Calculated properties

## BaGa(BO₃)F₂ [P6₃/m, #176]
DFT (r2SCAN) results
high-frequency edge of the phonon DOS: 1370 1/cm
highest zone-center longitudinal optical phonon frequency: 1370 1/cm
phonon band centre: 419 1/cm
first-moment Debye temperature: 804 K
maximum phonon gap: 301 1/cm
ZPVE: 77.9 meV/atom

## ErMn₂O₅ [Pbam, #55]
r²SCAN+U results
high-frequency edge of the phonon DOS: 733 1/cm
highest zone-center longitudinal optical phonon frequency: 731 1/cm
phonon band centre: 390 1/cm
first-moment Debye temperature: 749 K
maximum phonon gap: 0 1/cm
ZPVE: 72.6 meV/atom

## BaAgF₅ [P1̄, #2]
DFT (r2SCAN) results
high-frequency edge of the phonon DOS: 616 1/cm
highest zone-center longitudinal optical phonon frequency: 616 1/cm

## C₁₄H₁₂Co₃N₂O₁₂ [P1̄, #2]
r²SCAN+rVV10 results
high-frequency edge of the phonon DOS: 3729 1/cm
phonon band centre: 947 1/cm
first-moment Debye temperature: 1817 K
maximum phonon gap: 1477 1/cm
ZPVE: 176.2 meV/atom
specific heat at constant volume at 298 K: 0.864 J/g·K

## C₄H₄BrN₂NaO₃ [C2/c, #15]
r²SCAN+rVV10 results
high-frequency edge of the phonon DOS: 3260 1/cm
highest zone-center longitudinal optical phonon frequency: 3260 1/cm
phonon band centre: 913 1/cm
first-moment Debye temperature: 1752 K
maximum phonon gap: 1210 1/cm
ZPVE: 169.8 meV/atom

## MgVO₂ [Fd3̄m, #227]
r²SCAN+U results
high-frequency edge of the phonon DOS: 640 1/cm
highest zone-center longitudinal optical phonon frequency: 640 1/cm
phonon band centre: 374 1/cm
first-moment Debye temperature: 717 K
maximum phonon gap: 0 1/cm
ZPVE: 69.5 meV/atom

## MnCoAl₂ [P4/mmm, #123]
DFT (r2SCAN) results
high-frequency edge of the phonon DOS: 390 1/cm
phonon band centre: 262 1/cm
first-moment Debye temperature: 503 K
maximum phonon gap: 11 1/cm
ZPVE: 48.8 meV/atom
specific heat at constant volume at 298 K: 0.516 J/g·K

## SiH₂ [P2₁/m, #11]
r²SCAN+rVV10 results
high-frequency edge of the phonon DOS: 2222 1/cm
highest zone-center longitudinal optical phonon frequency: 2217 1/cm
phonon band centre: 846 1/cm
first-moment Debye temperature: 1623 K
maximum phonon gap: 1213 1/cm
ZPVE: 157.3 meV/atom

## ordered Hg₀.₁₂₅Cd₀.₈₇₅Te [F4̄3m, #216]
r²SCAN+rVV10 results
high-frequency edge of the phonon DOS: 164 1/cm
highest zone-center longitudinal optical phonon frequency: 164 1/cm
phonon band centre: 99 1/cm
first-moment Debye temperature: 190 K
maximum phonon gap: 0 1/cm
ZPVE: 18.4 meV/atom

## Cu₃TaSe₃S [R3m, #160]
DFT (r2SCAN) results
high-frequency edge of the phonon DOS: 411 1/cm
highest zone-center longitudinal optical phonon frequency: 411 1/cm
phonon band centre: 165 1/cm
first-moment Debye temperature: 317 K
maximum phonon gap: 115 1/cm
ZPVE: 30.8 meV/atom

## Ba2FeScO5 [P21/m]
r²SCAN+U results
high-frequency edge of the phonon DOS: 744 1/cm
highest zone-center longitudinal optical phonon frequency: 735 1/cm
phonon band centre: 285 1/cm
first-moment Debye temperature: 546 K
maximum phonon gap: 75 1/cm
ZPVE: 52.9 meV/atom

## chalcopyrite CdSiAs2 [I-42d]
DFT (r2SCAN) results
high-frequency edge of the phonon DOS: 408 1/cm
highest zone-center longitudinal optical phonon frequency: 399 1/cm
phonon band centre: 196 1/cm
first-moment Debye temperature: 375 K
maximum phonon gap: 134 1/cm
ZPVE: 36.4 meV/atom

## BaAg₂SnSe₂S₂ [C2, #5]
r²SCAN+rVV10 results
high-frequency edge of the phonon DOS: 361 1/cm
highest zone-center longitudinal optical phonon frequency: 361 1/cm
phonon band centre: 135 1/cm
first-moment Debye temperature: 259 K
maximum phonon gap: 67 1/cm
ZPVE: 25.1 meV/atom

## vacancy-ordered double perovskite Cs₂PtCl₆
r²SCAN+rVV10 results
high-frequency edge of the phonon DOS: 333 1/cm
phonon band centre: 156 1/cm
first-moment Debye temperature: 300 K
maximum phonon gap: 117 1/cm
ZPVE: 29.0 meV/atom
specific heat at constant volume at 298 K: 0.313 J/g·K

## TlDyS₂ [R3̄m, #166]
r²SCAN+rVV10 results
high-frequency edge of the phonon DOS: 291 1/cm
highest zone-center longitudinal optical phonon frequency: 291 1/cm
phonon band centre: 146 1/cm
first-moment Debye temperature: 281 K
maximum phonon gap: 36 1/cm
ZPVE: 27.2 meV/atom

## Cr2MoSiO6 [P1]
r²SCAN+U results
high-frequency edge of the phonon DOS: 788 1/cm
highest zone-center longitudinal optical phonon frequency: 788 1/cm
phonon band centre: 422 1/cm
first-moment Debye temperature: 809 K
maximum phonon gap: 0 1/cm
ZPVE: 78.5 meV/atom

## CaLa2Te4 [P2/m]
r²SCAN+rVV10 results
high-frequency edge of the phonon DOS: 202 1/cm
highest zone-center longitudinal optical phonon frequency: 202 1/cm
phonon band centre: 103 1/cm
first-moment Debye temperature: 197 K
maximum phonon gap: 0 1/cm
ZPVE: 19.1 meV/atom

## Ag₂CdSiTe₂Se₂ [Fmm2, #42]
r²SCAN+rVV10 results
high-frequency edge of the phonon DOS: 390 1/cm
highest zone-center longitudinal optical phonon frequency: 390 1/cm
phonon band centre: 136 1/cm
first-moment Debye temperature: 261 K
maximum phonon gap: 149 1/cm
ZPVE: 25.3 meV/atom

## Er₃Cu₄Si₄ [Immm, #71]
DFT (r2SCAN) results
high-frequency edge of the phonon DOS: 407 1/cm
phonon band centre: 192 1/cm
first-moment Debye temperature: 368 K
maximum phonon gap: 47 1/cm
ZPVE: 35.7 meV/atom
specific heat at constant volume at 298 K: 0.290 J/g·K

## pyrochlore Ca₂Sb₂O₇
DFT (r2SCAN) results
high-frequency edge of the phonon DOS: 830 1/cm
phonon band centre: 373 1/cm
first-moment Debye temperature: 715 K
maximum phonon gap: 61 1/cm
ZPVE: 69.3 meV/atom
specific heat at constant volume at 298 K: 0.475 J/g·K

## Ba₂SrSnO [Imma, #74]
r²SCAN+rVV10 results
remark: has imaginary modes; may be too low, without LO-TO splitting
high-frequency edge of the phonon DOS: 334 1/cm

## C₄H₆CoO₆ [P2₁/c, #14]
r²SCAN+U+rVV10 results
high-frequency edge of the phonon DOS: 3313 1/cm
highest zone-center longitudinal optical phonon frequency: 3313 1/cm
phonon band centre: 1002 1/cm
first-moment Debye temperature: 1922 K
maximum phonon gap: 1363 1/cm
ZPVE: 186.3 meV/atom

## ludwigite Ni₅SnO₄(BO₃)₂
r²SCAN+U results
high-frequency edge of the phonon DOS: 1351 1/cm
highest zone-center longitudinal optical phonon frequency: 1350 1/cm
phonon band centre: 450 1/cm
first-moment Debye temperature: 864 K
maximum phonon gap: 226 1/cm
ZPVE: 83.8 meV/atom

## NaMg(SO₄)F·2H₂O [P2₁/m, #11]
DFT (r2SCAN) results
high-frequency edge of the phonon DOS: 3639 1/cm
highest zone-center longitudinal optical phonon frequency: 3639 1/cm
phonon band centre: 800 1/cm
first-moment Debye temperature: 1534 K
maximum phonon gap: 1689 1/cm
ZPVE: 148.7 meV/atom